Calculated properties

Q: What does r2SCAN+U shifted to the HSE06 gap give for Sr2CrTiO6 (C2/m)?
A: The refractive index at long wavelengths is 2.39, the electronic permittivity is 5.72, the refractive index at 589 nm is 2.44, the onset of direct absorption at 1 per μm is 1.60 eV, the calculated onset above band gap is 0.10 eV and the onset of direct absorption at 10 per μm is 3.07 eV.

Q: What does r2SCAN shifted to the HSE06 gap give for Li2CeMnS4 (Imma)?
A: The refractive index at long wavelengths is 2.68, the electronic permittivity is 7.19, the refractive index at 589 nm is 2.84, the birefringence at long wavelengths is 0.156, the birefringence at 589 nm is 0.717 and the onset of direct absorption at 1 per μm is 1.35 eV.

Task: estimate the r2SCAN+U shifted to the HSE06 gap result for Bi3Mn2O7 (Cm).
Answer: refractive index at long wavelengths 2.49, electronic permittivity 6.22, refractive index at 589 nm 2.97, birefringence at long wavelengths 0.214, birefringence at 589 nm 1.257 and onset of direct absorption at 1 per μm 1.76 eV

Task: estimate the r2SCAN shifted to the HSE06 gap+SOC result for Ba2CaBi2 (Cmc21).
Answer: refractive index at long wavelengths 2.99, electronic permittivity 8.92, refractive index at 589 nm 3.70, birefringence at long wavelengths 0.045, birefringence at 589 nm 0.524 and onset of direct absorption at 1 per μm 1.19 eV

Q: What does r2SCAN shifted to the HSE06 gap+SOC give for Bi6MgO7(PO4)2 (C2)?
A: The refractive index at long wavelengths is 2.13, the electronic permittivity is 4.53, the refractive index at 589 nm is 2.20, the birefringence at long wavelengths is 0.052, the birefringence at 589 nm is 0.059 and the Abbe number is 22.

Q: What does r2SCAN+rVV10 shifted to the HSE06 gap give for GaI2 (R3c)?
A: The refractive index at long wavelengths is 2.25, the electronic permittivity is 5.04, the refractive index at 589 nm is 2.38, the birefringence at long wavelengths is 0.045, the birefringence at 589 nm is 0.055 and the Abbe number is 12.

Task: estimate the r2SCAN shifted to the HSE06 gap+SOC result for LiYb2Cl5 (C2/c).
Answer: refractive index at long wavelengths 1.84, electronic permittivity 3.39, refractive index at 589 nm 1.89, birefringence at long wavelengths 0.022, birefringence at 589 nm 0.026 and Abbe number 23

Q: What does r2SCAN+rVV10 shifted to the HSE06 gap give for SmSeCl (Pmmn)?
A: The refractive index at long wavelengths is 2.20, the electronic permittivity is 4.85, the refractive index at 589 nm is 2.32, the birefringence at long wavelengths is 0.268, the birefringence at 589 nm is 0.356 and the Abbe number is 13.

Task: estimate the r2SCAN+rVV10 shifted to the HSE06 gap result for KRuCl6 (R-3).
Answer: refractive index at long wavelengths 2.45, electronic permittivity 6.01, refractive index at 589 nm 2.81, birefringence at long wavelengths 0.055, birefringence at 589 nm 0.228 and onset of direct absorption at 1 per μm 1.84 eV

Q: What does r2SCAN+rVV10 shifted to the HSE06 gap give for Ca2TeSe (P4/mmm)?
A: The refractive index at long wavelengths is 2.35, the electronic permittivity is 5.51, the refractive index at 589 nm is 2.49, the birefringence at long wavelengths is 0.008, the birefringence at 589 nm is 0.016 and the onset of direct absorption at 1 per μm is 3.33 eV.

Task: estimate the r2SCAN shifted to the HSE06 gap+SOC result for CsRb2KI4 (P2/m).
Answer: refractive index at long wavelengths 1.70, electronic permittivity 2.91, refractive index at 589 nm 1.74, birefringence at long wavelengths 0.002, birefringence at 589 nm 0.002 and Abbe number 26

Task: estimate the r2SCAN shifted to the HSE06 gap result for HfTe3O8 (Ia-3).
Answer: refractive index at long wavelengths 2.06, electronic permittivity 4.23, refractive index at 589 nm 2.11, Abbe number 28, onset of direct absorption at 1 per μm 5.26 eV and calculated onset above band gap 0.02 eV

Task: estimate the r2SCAN+rVV10 shifted to the HSE06 gap result for V2O5 (C2/m).
Answer: refractive index at long wavelengths 2.27, electronic permittivity 5.17, refractive index at 589 nm 2.38, birefringence at long wavelengths 0.163, birefringence at 589 nm 0.169 and Abbe number 15
When V2O5 (Pmmn) is measured, the refractive index is 2.42 and the electronic permittivity is 4.

Q: What does r2SCAN+rVV10 shifted to the HSE06 gap give for C7H6AgF3N2O2 (P-1)?
A: The refractive index at long wavelengths is 1.71, the electronic permittivity is 2.92, the refractive index at 589 nm is 1.74, the birefringence at long wavelengths is 0.267, the birefringence at 589 nm is 0.294 and the Abbe number is 28.

Task: estimate the r2SCAN+U+rVV10 shifted to the HSE06 gap result for Ni2MnCl6 (C2/m).
Answer: refractive index at long wavelengths 1.88, electronic permittivity 3.53, refractive index at 589 nm 1.92, birefringence at long wavelengths 0.062, birefringence at 589 nm 0.069 and Abbe number 34

Task: estimate the r2SCAN+rVV10 shifted to the HSE06 gap result for C20H14N6PdS4 (P-1).
Answer: refractive index at long wavelengths 2.17, electronic permittivity 4.69, refractive index at 589 nm 2.61, birefringence at long wavelengths 0.600, birefringence at 589 nm 1.393 and onset of direct absorption at 1 per μm 1.20 eV

Task: estimate the r2SCAN shifted to the HSE06 gap result for Pr(OH)2Cl (P21/m).
Answer: refractive index at long wavelengths 1.81, electronic permittivity 3.26, refractive index at 589 nm 1.83, birefringence at long wavelengths 0.020, birefringence at 589 nm 0.020 and Abbe number 50

Q: What does r2SCAN+rVV10 shifted to the HSE06 gap give for MgCd2Se3 (Imm2)?
A: The refractive index at long wavelengths is 2.33, the electronic permittivity is 5.43, the refractive index at 589 nm is 2.56, the birefringence at long wavelengths is 0.003, the birefringence at 589 nm is 0.035 and the onset of direct absorption at 1 per μm is 2.22 eV.

Q: What does r2SCAN+rVV10 shifted to the HSE06 gap give for Fr3MgH5 (I4/mcm)?
A: The refractive index at long wavelengths is 1.79, the electronic permittivity is 3.20, the refractive index at 589 nm is 1.84, the birefringence at long wavelengths is 0.007, the birefringence at 589 nm is 0.010 and the Abbe number is 19.

Task: estimate the r2SCAN+rVV10 shifted to the HSE06 gap result for RbNpSnTe3 (P21/m).
Answer: refractive index at long wavelengths 2.84, electronic permittivity 8.06, refractive index at 589 nm 3.54, birefringence at long wavelengths 0.619, birefringence at 589 nm 1.426 and onset of direct absorption at 1 per μm 1.61 eV

Q: What does r2SCAN+rVV10 shifted to the HSE06 gap give for ZnGeSe2 (P3m1)?
A: The refractive index at long wavelengths is 3.23, the electronic permittivity is 10.5, the refractive index at 589 nm is 4.16, the birefringence at long wavelengths is 0.115, the birefringence at 589 nm is 0.097 and the onset of direct absorption at 1 per μm is 1.90 eV.

Task: estimate the r2SCAN+rVV10 shifted to the HSE06 gap result for HgBeTe2 (P-4m2).
Answer: refractive index at long wavelengths 3.00, electronic permittivity 8.98, refractive index at 589 nm 3.52, birefringence at long wavelengths 0.096, birefringence at 589 nm 0.097 and onset of direct absorption at 1 per μm 1.58 eV

Q: What does r2SCAN+U shifted to the HSE06 gap give for CaMn4O8 (P-1)?
A: The refractive index at long wavelengths is 2.13, the electronic permittivity is 4.52, the refractive index at 589 nm is 2.23, the birefringence at long wavelengths is 0.383, the birefringence at 589 nm is 0.467 and the onset of direct absorption at 1 per μm is 2.78 eV.

Task: estimate the r2SCAN shifted to the HSE06 gap result for Ba3O2(AsO4) (Cmc21).
Answer: refractive index at long wavelengths 2.09, electronic permittivity 4.36, birefringence at long wavelengths 0.857, birefringence at 589 nm 1.012, onset of direct absorption at 1 per μm 1.22 eV and calculated onset above band gap 0.07 eV